Calculated properties

compound & space group & functional & adsorption energy of whole N2 in r2SCAN [eV] \\
\hline
titanium diphosphide (210) surface & Pnma, No. 62 & DFT-r2SCAN & -0.62 \\